Ba6Nb5S17 (P1) was studied in r2SCAN+rVV10, where its DOS effective mass m_d* of the conduction band equals 3.2 m_e, its 300 K effective density of conduction-band states N_C equals 1.4e+20 cm⁻³, its splitting between the lowest CB and the next like-spin CB equals 0.03 eV, its hole mass equals 1.9 m_e, its hole DOS effective mass equals 2.6 m_e and its 300 K effective density of valence-band states N_V equals 1.1e+20 cm⁻³. SmCo₂B₂ (samarium cobalt boride) (I4/mmm) was studied in r2SCAN, where its bulk resistivity times mean free path along the axis where the product is largest equals 18.5 ×10⁻¹⁶ Ω m².